Y6NiIn2 (P-62m)
functional: r2SCAN
net spin moment: 0.3 μB per atom

monoclinic zirconium(IV) oxide (P21/c, No. 14), Sr_{Zr}–H_{i} complex
functional: HSE06
remark: the host may rearrange around Sr_Zr–H_i(+2); a lower state of Sr_Zr–H_i(+2) may be missing
magnetic moment (q = +2): 1 μB

TlBiVCl6 (P-31c)
functional: r2SCAN+U+rVV10 shifted to the HSE06 gap
direct absorption onset at α = 1 μm⁻¹: 3.23 eV
calculated E_onset − Eg: 0.14 eV
direct absorption onset at α = 10 μm⁻¹: 4.98 eV
direct-transition absorption coefficient α(589 nm): 0.00 per μm
η_max of an ideal 0.5 μm thick solar cell (direct transitions only): 2.5 %

wurtzite AlN (P63mc), C on N's site next to interstitial H
functional: HSE06
remark: C_N–H_i(+4) may not be converged
metastable E(4+/3+) - E_VBM: 0.51 eV
metastable E_CBM - E(4+/3+): 5.09 eV

Zn2ScSbO6 (R3), (0001) surface
functional: r2SCAN
remark: may be polar
surface energy per unit area: 1.6 J m-2

Tl3Mg2NpSe6 (C2/m, No. 12)
functional: r2SCAN+rVV10
effective mass of electrons: 2.10 m_0

Ca2NiIr3Ge4 (P-4m2, No. 115)
functional: r2SCAN
zz component of the Ca electric-field-gradient tensor in its principal axis system: 1.41 ×10²¹ V/m²
ηQ(Ca): 0.29
Ca quadrupolar coupling constant CQ (absolute value): 1.39 MHz
frequency of the uppermost Ca NQR line: 0.296 MHz
zz component of the Ni electric-field-gradient tensor in its principal axis system: -2.13 ×10²¹ V/m²
ηQ(Ni): 0.00

Cr3TiTe8 (R-3m, No. 166)
functional: r2SCAN+rVV10
Cr-projected spin moment magnitude from a calculation with spin-orbit coupling: 2.95 μB
Te-projected spin moment magnitude from a calculation with spin-orbit coupling: 0.14 μB
total spin moment (SOC included): 7.70 μB per formula unit

Y2GaSn2 (C2/m, No. 12)
functional: r2SCAN
N(EF) with SOC: 0.31 per eV per atom

TiNi12Ge3 (P4/mmm, No. 123)
functional: r2SCAN
electron occupation of the 4p subshell per germanium atom: 3.1
band center ε_4p − EF of occupied Ge states: -4.96 eV

SrSn4Te5 (Immm, No. 71)
functional: r2SCAN+rVV10
hole effective mass along [010]: 0.067 m_0
hole mass along the a-axis: 0.097 m_0
effective hole mass along the crystallographic c axis: 0.22 m_0

Y2Rh6P (Fm-3m, No. 225)
functional: r2SCAN
ΔEf: -0.9 eV atom⁻¹

Sc3RuRh2 (P4/mmm, No. 123)
functional: r2SCAN
mean interband ε″ (800–2500 nm): 37

Mg2Mn3O8 (P63mc, No. 186)
functional: HSE06
calculated VBM–CBM gap: 3.1 eV

Au2InBi (Pmmm, No. 47)
functional: PET-OMat-S (machine-learned potential)
G_Hill: 8.11 GPa
Young's modulus (Voigt–Reuss–Hill average): 23.23 GPa
polycrystalline Poisson's ratio ν (Hill average): 0.433
longitudinal sound velocity vl (polycrystalline): 2.406 km/s
polycrystalline transverse sound velocity: 0.828 km/s
θD from elastic constants: 95.61 K

P63/mmc magnesium(0001) on a P-3m1 lanthanum oxyselenide (0001) substrate, lattice match 3
functional: r2SCAN+rVV10
shortest film–substrate distance: 2.09 Å
interfacial dipole: 1.66 eV